Calculated properties

## La3Y3Si4 (Amm2)
r²SCAN results
total spin moment: 1.10 μB/formula unit

## CsNb12C8Se8 (P-3m1)
r²SCAN results
total spin moment: 0.00 μB/formula unit

## GaPSe$_2$S$_2$ (P2$_1$/c)
HSE results
total spin moment: 0.00 μB/formula unit

## Na$_5$ScO$_4$ (Pmmn)
r²SCAN results
total spin moment: 0.00 μB/formula unit

## ZrSn2Se6 (C2/c)
r2SCAN+rVV10 results
total spin moment: 0.00 μB/formula unit

## Rh$_2$(TeO$_3$)$_3$ (Pnma)
r²SCAN results
total spin moment: 0.00 μB/formula unit

## Co$_3$Pt$_2$Ni$_3$ (P4mm)
rev-vdW-DF2 results
remark: another spin order may be lower
total spin moment: 7.95 μB/formula unit

## CaAuH (P4/nmm)
HSE results
total spin moment: 0.00 μB/formula unit

## Mo2AlC MAX phase (P63/mmc)
r²SCAN results
total spin moment: 0.00 μB/formula unit

## SrPd$_2$Cd$_2$ (I4/mmm)
r²SCAN results
total spin moment: 0.00 μB/formula unit

## CrCl2 (Pnnm)
r2SCAN0 results
remark: in its own antiferromagnetic order
total spin moment: 0.00 μB/formula unit

## orthorhombic CuGeO3 (Pmma)
r2SCAN+rVV10 results
remark: other calculations of this phase find no net moment
total spin moment: 1.0 μB/formula unit